First-principles data

hexagonal BaMg$_3$Au$_2$ (P6/mmm, #191) | r2SCAN | G 22.5 GPa | elastic modulus 58.8 GPa | lateral contraction ratio ν 0.31 | D$_{calc}$ 6.85 g/cm^3 | bulk modulus −V(∂P/∂V) 50.6 GPa | universal anisotropy index (5G_V/G$_R$ + K$_V$/K$_R$ − 6) 0.18
tetragonal LiPd$_2$Tl (I4/mmm, #139) | r2SCAN | elastic stiffness C11 134 GPa | elastic stiffness C12 89.3 GPa | elastic stiffness C13 93.0 GPa | elastic stiffness C33 138 GPa | elastic stiffness C44 51.0 GPa | elastic stiffness C66 55.1 GPa